monoclinic BaSnS2 in P2_1/c, free holes
functional: HSE06+SOC
peak thermoelectric power factor per relaxation time at room temperature: 8.1 ×10¹⁰ W/(m K² s)
peak thermoelectric power factor per relaxation time at 600 K: 20 ×10¹⁰ W/(m K² s)
peak thermoelectric power factor per relaxation time at 900 K: 29 ×10¹⁰ W/(m K² s)